compound; symmetry; theory; m*_DOS (electrons) [m0]; effective DOS N_c (T = 300 K) [cm^-3]; energy separation to the next conduction band [eV]; hole effective mass [m0]; DOS effective mass m*_DOS (holes) [m0]; N_V (300 K) [cm^-3]
LaSeO4Cl; C2/m; r2SCAN meta-GGA; 2.8; 1.1e+20; 0.45; 2.0; 9.4; 7.2e+20